DFT results

With r2SCAN, we obtain for chernovite (yttrium arsenate) an ω_max of 942 cm-1, a frequency of the uppermost LO branch as q → 0 of 936 cm-1, an average phonon frequency of 396 cm-1, a Θ_D from the first moment of the phonon DOS of 759 K, a largest phonon DOS gap of 260 cm-1 and a vibrational zero-point energy of 73.6 meV atom⁻¹.
Calculations on monoclinic SnAg2Pd6 [C2/m] with r2SCAN yield an interband ε_2 averaged over 800–2500 nm of 37.
Calculations on orthorhombic SnCl3Br [Pmn2_1] (1 GPa) with MACE-MPA-0+D3(BJ) (machine-learned potential) yield an average volume per atom of 31 Å3/atom.
With r2SCAN, we obtain for monoclinic RuZnY2O6 [P2_1/m] (remark: the magnetic order is undecided) a magnetisation μ_0M of 0.00 T.
With r2SCAN+U+rVV10, we obtain for MnSO3·3H2O [P21/c] a 3d-projected electron count per Mn site in the occupied bands of 5.2, a manganese 3d band centre (filled states only, valence band top at zero) of -1.91 eV, a 1s-projected electron count per H site in the occupied bands of 0.4, a hydrogen 1s band centre (filled states only, valence band top at zero) of -8.09 eV, a 3p-projected electron count per S site in the occupied bands of 2.1 and a sulfur 3p band centre (filled states only, valence band top at zero) of -5.50 eV.
Calculations on monoclinic K2OsN3O5Cl3 [P2_1/m] with r2SCAN yield a hole effective mass along the a axis of 5.4 m_e and a b-axis hole mass m_h,b of 6.1 m_e.
With r2SCAN+rVV10, we obtain for C11H16N2O3 [P-1] an energy above the convex hull of 216 meV atom⁻¹, an E_coh of 4.60 eV/atom and a density of 1.45 g/cc.
Calculations on ScNb3O6 [P-62m] with r2SCAN yield a theoretical minimum direct band gap of 1.47 eV and a theoretical E_g (with SOC) of 0.94 eV.
Calculations on orthorhombic V2CaB6 [Immm] with r2SCAN yield an ε″ (interband, 0.5 eV) of 49, an ε″ (interband, 0.75 eV) of 33, an ε″ (interband, 1 eV) of 27, an ε″ (interband, 1.25 eV) of 27, an ε″ (interband, 1.5 eV) of 22 and an ε″ (interband, 2 eV) of 16.
With PBEsol, we obtain for B1 magnesia (temperature: 300) a phonon contribution to the thermal conductivity along c at 300 K (Peierls–Boltzmann equation, GGA-PBEsol) of 53.65 W/mK. In experiments on it, the thermal conductivity is 36 W/(m K) (cubic).
Calculations on a Zn-on-W antisite in hexagonal WZnN2 [P6_3/mmc] (equilibrated with the crystal's decomposition phases) with r2SCAN with HSE06 band edges yield a charge-state -1 formation energy (E_F at the VB maximum) of 4.41 eV and a charge-state -2 formation energy (E_F at the VB maximum) of 4.51 eV.
Calculations on orthorhombic Zn5Ni6Mn [Cmmm] with r2SCAN yield an EFG tensor eigenvalue V_zz for Mn of -1.14 ×10²¹ V/m², an asymmetry parameter of the electric field gradient at Mn of 0.03, a Mn NQCC (absolute value) of 9.09 MHz and a highest nuclear quadrupole resonance frequency of manganese of 2.73 MHz.